DFT results

Q: What does r2SCAN meta-GGA give for orthorhombic Zr3IrN (Cmcm, #63)?
A: The unscreened Drude ħω_p is 3.37 eV, the minimum unscreened plasma energy over polarizations is 2.82 eV, the energy of the lowest plasmon mode is 13.99 eV, the plasmonic quality factor −ε1/ε2 at 633 nm is 0.04, the total solar absorptance of an opaque surface is 45 % and the visible light transmittance of a 10 nm film is 27 %.

Q: What does r2SCAN meta-GGA give for orthorhombic Ca3IrCu (Pmmn, #59)?
A: The unscreened Drude ħω_p is 2.95 eV, the minimum unscreened plasma energy over polarizations is 2.41 eV, the energy of the lowest plasmon mode is 9.97 eV, the plasmonic quality factor −ε1/ε2 at 633 nm is 0.09, the total solar absorptance of an opaque surface is 46 % and the visible light transmittance of a 10 nm film is 37 %.

Q: What does r2SCAN meta-GGA give for NbWAl6 (P4/mmm)?
A: The unscreened Drude ħω_p is 3.11 eV, the minimum unscreened plasma energy over polarizations is 2.90 eV, the energy of the lowest plasmon mode is 18.18 eV, the total solar absorptance of an opaque surface is 51 %, the visible light transmittance of a 10 nm film is 18 % and the width of the photon-energy range with hyperbolic dispersion is 0.00 eV.

Task: estimate the r2SCAN meta-GGA result for monoclinic Ca3CuAl3 (C2/m, #12).
Answer: unscreened Drude ħω_p 3.70 eV, minimum unscreened plasma energy over polarizations 2.41 eV, energy of the lowest plasmon mode 11.82 eV, plasmonic quality factor −ε1/ε2 at 633 nm 0.64, total solar absorptance of an opaque surface 35 % and visible light transmittance of a 10 nm film 36 %